With PBEsol, we obtain for CO2 (Pna21) a unit-cell volume (Z = 4) of 90.58 Å³ and a volume per atom of 7.548 Å³.

Calculations on Sc5Ru4Au (P4/mmm) with r2SCAN yield a cell volume V (10 atoms) of 168.4 Å³ and a volume per atom of 16.84 Å³.

Calculations on NiAg40Au15 (P1, No. 1) with r2SCAN yield a volume of the conventional unit cell (Z = 1) of 966.6 Å³ and a volume per atom of 17.26 Å³.

Calculations on LaAs3O9 (C222_1, No. 20) with r2SCAN yield a conventional cell volume of 809.6 Å³ and a number of atoms in the cell of 52.